Calculated properties

La₃BiNSe (P2₁/m) | r2SCAN+rVV10 | bulk resistivity times mean free path along the axis where the product is largest 51.7 ×10⁻¹⁶ Ω m²
La2PSe (Pmmn) | r2SCAN+rVV10 | bulk resistivity times mean free path along the axis where the product is largest 32.2 ×10⁻¹⁶ Ω m²